Compound & Space group & Method & Remark & Result \\
\hline
B3Os & #187 & r2SCAN & - & conventional cell volume 33.28 Å³; number of atoms in the cell 4; volume per atom 8.320 Å³ \\
Au3Mg & #139 & r²SCAN+SOC & - & cell volume 137.1 Å³; number of formula units Z 2 \\
Br6CdOs & #148 & vdW-DF-cx & - & cell volume (hexagonal axes) 624.1 Å³; number of formula units Z 3 \\
C15 Fe2Zr & #227 & PBEsol & - & conventional cell volume 331.1 Å³; number of formula units Z 8 \\
Cl6InY & #5 & r²SCAN+D3(BJ) & - & unit cell volume (Z = 2) 449.0 Å³ \\
RuGe & Pm-3m & PBEsol & - & unit cell volume (2 atoms) 26.97 Å³ \\
F3RbV & #194 & PBEsol & doubtful: it relaxed to a cell whose proportions differ from the given one's by over 8% & cell volume V (Z = 2) 153.3 Å³ \\
AgCuSnBi & Pmm2 & PBE & - & conventional cell volume (Z = 2) 184.8 Å³ \\
CoIr2 & P-3m1 & PET-OMat-S (machine-learned potential) & - & conventional cell volume 40.38 Å³; number of formula units Z 1 \\
Cl10Cs4Mg3 & #64 & r2SCAN & - & unit-cell volume 2055 Å³; number of formula units Z 4 \\
Sc5In2N7 & C2/m & PBE & - & unit cell volume 335.4 Å³; number of atoms in the cell 28 \\
Hf4S2Se3Te3 & #156 & r²SCAN+D3(BJ) & - & volume of the unit cell 315.3 Å³; number of atoms in the cell 12 \\